{"formula": "fluorite-type SrCl2", "sg": "Fm-3m", "xc": "PET-OMat-S+D3(BJ) (machine-learned potential)", "unit cell volume [Å³]": 337.4, "number of atoms in the cell": 12, "volume per atom [Å³]": 28.12}
{"formula": "La2Zn2BN3", "sg": "Pmma, orthorhombic", "xc": "r2SCAN meta-GGA", "unit cell volume [Å³]": 258.7, "number of formula units Z": 2}
{"formula": "ZnCo2HfO6", "sg": "P21, monoclinic", "xc": "r²SCAN+U", "unit cell volume [Å³]": 405.2, "number of atoms in the cell": 40}
{"formula": "Na4In4Po3Te", "sg": "Cm, monoclinic", "xc": "PET-MAD-S 1.6 (machine-learned potential)", "unit cell volume [Å³]": 795.6, "number of formula units Z": 2}
{"formula": "tetragonal PtS", "xc": "DFT-LDA", "unit cell volume [Å³]": 71.52, "number of atoms in the cell": 4}
{"formula": "Sb3Al3PAs5", "sg": "P3m1, trigonal", "xc": "PET-OMat-S+D3(BJ) (machine-learned potential)", "unit cell volume [Å³]": 323.3, "number of atoms in the cell": 12}
{"formula": "Lu2CuO4", "sg": "Cmce", "xc": "MACE-MPA-0 (machine-learned potential)", "unit cell volume [Å³]": 334.3, "number of formula units Z": 4}
{"formula": "Mg4ZnSe5", "sg": "I4/m, tetragonal", "xc": "PBE+D3(BJ)", "unit cell volume [Å³]": 404.3, "number of atoms in the cell": 20, "volume per atom [Å³]": 20.21}
{"formula": "Ti8Ta", "sg": "I4/mmm", "xc": "EAM (force field)", "unit cell volume [Å³]": 321.6, "number of formula units Z": 2, "volume per atom [Å³]": 17.87}
{"formula": "RbK3Se2Br6Cl6", "sg": "R3m", "xc": "PBE+D3(BJ)", "unit cell volume (hexagonal axes, 54 atoms) [Å³]": 1590, "volume per atom [Å³]": 29.45}
{"formula": "C3Si5", "sg": "P3m1", "xc": "PET-OMat-S (machine-learned potential)", "unit cell volume (8 atoms) [Å³]": 96.67}
{"formula": "LuAuGe", "sg": "Pnma, orthorhombic", "xc": "r2SCAN meta-GGA", "unit cell volume [Å³]": 233.2, "number of atoms in the cell": 12, "volume per atom [Å³]": 19.43}
{"formula": "β-brass (CuZn)", "xc": "r2SCAN meta-GGA", "unit cell volume [Å³]": 24.99, "number of atoms in the cell": 2}
{"formula": "W3Te5S", "sg": "Cm, monoclinic", "xc": "rev-vdW-DF2", "unit cell volume (Z = 2) [Å³]": 441.4}
{"formula": "AuAl", "sg": "R-3m, rhombohedral", "xc": "DFT (PBE)", "unit cell volume (hexagonal axes) [Å³]": 105.3, "number of atoms in the cell": 6}
{"formula": "Ho2Mo2C3", "sg": "C2/m, monoclinic", "xc": "r2SCAN meta-GGA", "unit cell volume (14 atoms) [Å³]": 204.8, "volume per atom [Å³]": 14.63}
{"formula": "RuCu", "sg": "Pm-3m", "xc": "PET-OMat-S (machine-learned potential)", "unit cell volume (Z = 1) [Å³]": 25.70, "volume per atom [Å³]": 12.85}
{"formula": "Ba2Pt4InSn", "sg": "P-3m1, trigonal", "xc": "r2SCAN meta-GGA", "unit cell volume (Z = 1) [Å³]": 207.5}
{"formula": "NiIrP", "sg": "F-43m, cubic", "xc": "r2SCAN meta-GGA", "unit cell volume (12 atoms) [Å³]": 156.4}
{"formula": "Ba3CaMg", "sg": "Cmcm, orthorhombic", "xc": "r2SCAN meta-GGA", "unit cell volume (20 atoms) [Å³]": 1037, "volume per atom [Å³]": 51.83}
{"formula": "Zr4Si2CN", "sg": "P-3m1, trigonal", "xc": "r²SCAN+SOC", "unit cell volume (8 atoms) [Å³]": 126.7}
{"formula": "BaLaAlOsSiO3", "sg": "P4/nmm", "xc": "r2SCAN meta-GGA", "unit cell volume [Å³]": 248.6, "number of formula units Z": 2}
{"formula": "RuNiCu", "sg": "Imm2, orthorhombic", "xc": "SCAN", "unit cell volume [Å³]": 70.11, "number of formula units Z": 2}
{"formula": "FeCo2Ge", "sg": "Fm-3m, cubic", "xc": "DFT (PBEsol)", "unit cell volume (Z = 4) [Å³]": 180.0, "volume per atom [Å³]": 11.25}